First-principles data

formula & symmetry & functional & result \\
\hline
Ti3ReCo2 & P4/mmm, No. 123 & HISS & lowest zone-center optical phonon frequency (negative if imaginary) 114.7 cm-1 \\
BiMnSe2 & R-3m, No. 166 & r2SCAN+rVV10 & Im ε_inter at ħω = 0.5 eV 46; Im ε_inter at ħω = 0.75 eV 34; Im ε_inter at ħω = 1 eV 16; Im ε_inter at ħω = 1.25 eV 12; Im ε_inter at ħω = 1.5 eV 11; Im ε_inter at ħω = 2 eV 11 \\